Calculated properties

[PET-OMat-S (machine-learned potential)] potassium dichloroargentate(I) (KAgCl2) (No. 123): unit-cell volume = 106.9 Å³, number of atoms in the cell = 4
[r²SCAN] CoNi2Si6 (I4/mmm): volume of the unit cell (18 atoms) = 228.7 Å³
[HSE] AlGeTe (No. 166): conventional cell volume (hexagonal axes, 18 atoms) = 538.4 Å³, volume per atom = 29.91 Å³
[WC] Ca3In2Ge4 (No. 12): cell volume = 432.1 Å³, number of formula units Z = 2
[LAK] YScGaN3 (P3m1): volume of the unit cell (Z = 1) = 72.39 Å³
[r²SCAN] CaAgP (No. 216): cell volume V = 268.0 Å³, number of atoms in the cell = 12
[PET-MAD-S 1.6 (machine-learned potential)] Cs3Au2Cl (P4/mmm): unit cell volume = 225.0 Å³, number of formula units Z = 1
[DFT-LDA] α′-Ag3In (Pm-3m): unit cell volume (Z = 1) = 68.12 Å³, volume per atom = 17.03 Å³
[GGA-PBE] LuMn2B2 (No. 139): volume of the unit cell (Z = 2) = 112.7 Å³, volume per atom = 11.27 Å³
[TM] K2Mg2Si2O7 (No. 162): unit cell volume = 147.0 Å³, number of formula units Z = 1
[HSE] Ba3Sr (No. 187): cell volume V = 261.1 Å³, number of formula units Z = 1, volume per atom = 65.28 Å³
[PET-OMat-S (machine-learned potential)] A15 Mo3Al (No. 223): unit cell volume (8 atoms) = 122.0 Å³
[r²SCAN] NaSr2AsO (No. 123): volume of the unit cell = 113.8 Å³, number of atoms in the cell = 5, volume per atom = 22.76 Å³
[PBE+D3] CsKAgSbCl6 (No. 216): volume of the unit cell = 1218 Å³, number of atoms in the cell = 40
[r²SCAN+rVV10] Sr2Hf3Zn7 (No. 166): volume of the unit cell (hexagonal axes) = 1603 Å³, number of formula units Z = 6, volume per atom = 22.26 Å³
[GGA-PBE] sodium cyanate (NaOCN) (No. 43): cell volume = 1112 Å³, number of formula units Z = 16, volume per atom = 17.37 Å³
[r²SCAN] BaAlGaB2O7 (R3): unit-cell volume (hexagonal axes, Z = 3) = 548.7 Å³
[r²SCAN+D3(BJ)] Sb2STe2 (C2/m): volume of the unit cell (10 atoms) = 298.0 Å³, volume per atom = 29.80 Å³
[r²SCAN+rVV10] copper silver sulfide (AgCuS) (No. 63): unit-cell volume = 213.0 Å³, number of atoms in the cell = 12, volume per atom = 17.75 Å³
[r²SCAN] CsZr8Se9 (No. 187): volume of the unit cell (18 atoms) = 388.8 Å³
[PET-OMat-S (machine-learned potential)] beta-disodium disulfide (No. 194): unit-cell volume (8 atoms) = 180.8 Å³
[MACE-MPA-0 (machine-learned potential)] Mg2ZnHgSTe3 (No. 25): volume of the unit cell (8 atoms) = 249.4 Å³
[r²SCAN] potassium lithium molybdate (KLiMoO4) (No. 9): volume of the conventional unit cell = 464.0 Å³, number of formula units Z = 4
[r²SCAN] InNbO3 (No. 227): volume of the conventional unit cell = 1184 Å³, number of atoms in the cell = 80
[r²SCAN] WIr3 (No. 221): cell volume (Z = 1) = 57.94 Å³, volume per atom = 14.49 Å³
[r²SCAN+rVV10] PrNiBi (No. 216): volume of the conventional unit cell = 288.2 Å³, number of atoms in the cell = 12, volume per atom = 24.02 Å³
[r²SCAN] MoRuGe (No. 187): volume of the conventional unit cell (Z = 1) = 43.46 Å³, volume per atom = 14.49 Å³
[GGA-PBEsol] Ga2AlNAs2 (No. 8): cell volume V = 218.2 Å³, number of formula units Z = 2, volume per atom = 18.18 Å³
[r²SCAN+rVV10] terbium monobromide (TbBr) (No. 166): cell volume (hexagonal axes, 12 atoms) = 362.6 Å³, volume per atom = 30.22 Å³
[r²SCAN] U2Zr3Sn4 (No. 193): volume of the unit cell (18 atoms) = 424.1 Å³
[GGA-PBEsol] Cd3Mg3TeS3Se2 (No. 8): unit-cell volume (24 atoms) = 631.2 Å³
[r²SCAN+rVV10] Y5Ru2Bi (No. 140): unit cell volume = 812.8 Å³, number of atoms in the cell = 32